First-principles data

r²SCAN with HSE06 band edges run on ilmenite-type ZnTiO3 (R-3, #148), H_i, under the most favorable growth conditions for the defect (remark: further charges may be stable) finished: E_form at the VBM (q = +1) = -1.95 eV, E_form at the VBM (q = -1) = 5.85 eV
r²SCAN with HSE06 band edges run on defect chalcopyrite HgAl2Se4 (I-4), Se on Al's site, site 2b at 0 0 0.5, in the growth that favours it most (remark: further charges may be stable) finished: E_form at the VBM (q = +1) = 0.40 eV, E_form at the VBM (q = 0) = 1.63 eV, E_form at the VBM (q = -1) = 3.25 eV, E_form at the VBM (q = -2) = 5.84 eV, E_form at the VBM (q = -3) = 8.40 eV